Computed values

When the (110) surface of SrO2 in C2/c (ending in O over Sr, from the bulk band edges) is calculated with DFT-HSE06, the surface electron affinity is 0.57 eV.